Simulation summary

formula & symmetry & theory & volume of the unit cell (Z = 2) [Å³] \\
\hline
orthorhombic Al2IrCrO8 & Cmmm, no. 65 & r2SCAN meta-GGA & 228.5 \\